Computed values

* YPaSe4 (space group C2/m, monoclinic), at T = 300 K: r2SCAN+rVV10 median group velocity of heat-carrying phonons along the direction of lowest thermal conductivity 1.2 km/s, median relaxation time of heat-carrying phonons along the lowest-κ direction 58 ps
* AgIn3P2Se2 (space group P-4m2, tetragonal), at T = 300 K: r2SCAN+rVV10 median group velocity of heat-carrying phonons along the direction of lowest thermal conductivity 1.7 km/s, median relaxation time of heat-carrying phonons along the lowest-κ direction 7.5 ps
* CrSnSe3 (space group P2_1/m, monoclinic), at T = 600 K: r2SCAN+rVV10 median group velocity of heat-carrying phonons along the direction of lowest thermal conductivity 1.4 km/s, median relaxation time of heat-carrying phonons along the lowest-κ direction 54 ps
* α-NdB3O6, at T = 600 K: DFT-r2SCAN v_median of heat carriers along the axis of largest κ 3.1 km/s, median lifetime of the phonons responsible for heat conduction along the easiest heat-flow direction 0.60 ps
* NiPS3 (space group C2/m, monoclinic), at T = 300 K: r2SCAN+rVV10 v_median of heat carriers along the axis of largest κ 3.3 km/s, median lifetime of the phonons responsible for heat conduction along the easiest heat-flow direction 14 ps
* YbI2 (space group P-3m1, trigonal), at T = 300 K: r2SCAN+rVV10 v_median of heat carriers along the axis of largest κ 1.0 km/s, median lifetime of the phonons responsible for heat conduction along the easiest heat-flow direction 17 ps
* CuAuF5 (space group P-1, triclinic), at T = 300 K: DFT-r2SCAN median group velocity of heat-carrying phonons along the direction of lowest thermal conductivity 1.1 km/s, median relaxation time of heat-carrying phonons along the lowest-κ direction 2.5 ps
* Ca2TaWN5 (space group Cmc2_1, orthorhombic), at T = 300 K: DFT-r2SCAN v_median of heat carriers along the axis of largest κ 2.2 km/s, median lifetime of the phonons responsible for heat conduction along the easiest heat-flow direction 3.6 ps
* TlTi2(PO4)3 (space group R-3c, rhombohedral), at T = 300 K: DFT-r2SCAN median v_g (heat carriers) 2.3 km/s
* WMoSe4 (space group P-6m2, hexagonal), at T = 300 K: r2SCAN+rVV10 median group velocity of heat-carrying phonons along the direction of lowest thermal conductivity 1.3 km/s, median relaxation time of heat-carrying phonons along the lowest-κ direction 100 ps
* K2SiAs2 (space group Ibam), at 600 K: r2SCAN+rVV10 v_median of heat carriers along the axis of largest κ 2.3 km/s, median lifetime of the phonons responsible for heat conduction along the easiest heat-flow direction 2.5 ps
* Sr2InGaS5 (space group Cmc2_1, orthorhombic), at T = 300 K: DFT-r2SCAN median group velocity of heat-carrying phonons along the direction of lowest thermal conductivity 2.0 km/s, median relaxation time of heat-carrying phonons along the lowest-κ direction 16 ps